Computed values

Q: What does r2SCAN give for Sc2TiNi2 (space group Immm)?
A: The average volume of scandium atoms by Bader partitioning is 12.0 Å3, the average volume of titanium atoms by Bader partitioning is 15.6 Å3 and the average volume of nickel atoms by Bader partitioning is 22.1 Å3.